DFT results

monoclinic Cs2CuAlCl5F [P2_1/m, No. 11]; derived from HSE06, and from the study of self-trapping (r2SCAN, with the carrier's self-interaction removed), with any spin-orbit correction; computed band gap, with any spin-orbit shift, less the depth of the self-trapped hole's level: 2.25 eV
orthorhombic MgBeH4 [Pnma, No. 62]; derived from HSE06, and from the study of self-trapping (r2SCAN, with the carrier's self-interaction removed), with any spin-orbit correction; computed band gap, with any spin-orbit shift, less the depth of the self-trapped hole's level: 0.97 eV
monoclinic Cs2LiAlTe2Br2 [P2/c, No. 13]; derived from HSE06, and from the study of self-trapping (r2SCAN+rVV10, with the carrier's self-interaction removed), with any spin-orbit correction; computed band gap, with any spin-orbit shift, less the depth of the self-trapped hole's level: 2.14 eV